We ran r²SCAN shifted to the HSE06 gap on Sr3Sc(BO3)3 (R-3) and found that its direct optical absorption onset E_onset at 1 μm⁻¹ is 6.73 eV, its computed energy difference ΔE (absorption onset minus band gap) is 0.06 eV, its direct optical absorption onset E_onset at 10 μm⁻¹ is 6.81 eV, its 589 nm absorption coefficient due to k-conserving transitions is 0.00 per μm and its η_max of an ideal 0.5 μm thick solar cell (direct transitions only) is 0.0 %. When Sc3Hf2TiN6 (No. 12) is calculated with r2SCAN (remark: metallic, and in good metals electrons carry most of the heat), the bulk/shear modulus ratio is 1.32, the longitudinal speed of sound is 7.95 km/s, the vt is 4.88 km/s, the Debye velocity is 5.39 km/s, the Debye characteristic temperature is 719 K and the amorphous limit of the lattice thermal conductivity is 2.0 W/m-K. We ran r²SCAN with spin–orbit coupling on free carriers (electrons) in CaCu2O2 (No. 141) and found that its maximum PF/τ at 300 K is 4.7 ×10¹⁰ W/(m K² s), its maximum PF/τ at 600 K is 18 ×10¹⁰ W/(m K² s) and its maximum PF/τ at 900 K is 38 ×10¹⁰ W/(m K² s). We ran r2SCAN on ZrPt2Ag (No. 123) and found that its Zr 4d projected DOS at the Fermi level (states/eV per Zr atom) is 0.39, its Pt 5d projected DOS at the Fermi level (states/eV per Pt atom) is 0.12 and its Ag 4d projected DOS at the Fermi level (states/eV per Ag atom) is 0.018. We ran PET-OMat-S (machine-learned potential) on Hf3Ti3Ge2Si (P-62m) and found that its bulk modulus K is 136 GPa. When Sc5As4Se (No. 71) is calculated with r2SCAN, the density is 4.89 g/cm³, the signed distance to the hull of all other phases (positive above) is 3 meV/atom, the cohesive energy is 5.10 eV/atom and the density of states at the Fermi energy is 0.20 per eV per atom. When Sr2Au2CoO2S2 (No. 139) is calculated with r2SCAN (remark: without LO-TO splitting), the highest Γ-point phonon frequency is 468 cm-1. When GaWMoO6 (No. 7) is calculated with r²SCAN+U, the magnetization M is 0.00 μ_B/atom. We ran r²SCAN with hybrid band edges on a-Sc0.8Hf0.2O1.6/GaN (remark: a learned potential made the glass) and found that its valence band offset (barrier for holes from GaN into Sc0.8Hf0.2O1.6) is 1.134 eV. We ran HSE06 on a random solid solution of Ba2Sn0.389Zr0.611O4 (No. 139) and found that its energy gap to the conduction band edge at the Γ point is 5.29 eV. We ran r2SCAN on Sc3NbPt12 (No. 123) and found that its R(450 nm) is 59 %, its R(550 nm) is 60 %, its R(633 nm) is 58 % and its R(650 nm) is 58 %. When a magnesium substitutional on chromium in cubic CrN (site fraction 1/16) is calculated with MS1 (remark: not the ground state; doubtful), the total spin magnetic moment of the cell is 42.33 μ_B. We ran r2SCAN on Sc2CoCu (P4/mmm) and found that its bulk resistivity times mean free path along the axis where the product is largest is 10.8 ×10⁻¹⁶ Ω m² and its current spin polarization is 52 %. We ran r2SCAN on Nb3Au2 (No. 139) ((001) plane strained biaxially by -2.4%) and found that its frequency of the lowest Γ-point optical mode (negative values denote imaginary frequencies) is 91.33 cm-1. When KNaRhO3 (No. 12) is calculated with r2SCAN, the ΔHf is -1.33 eV/atom. When MnPt6Ag (P4/mmm) is calculated with r2SCAN, the Drude plasma energy ħΩ_p is 4.59 eV, the vF,rms is 3.84 ×10⁵ m/s, the electrical resistivity times electron MFP is 10.0 ×10⁻¹⁶ Ω m², the ħω_p,min is 4.24 eV, the largest principal value of ωp is 4.75 eV and the ρλ product along the best axis is 9.39 ×10⁻¹⁶ Ω m².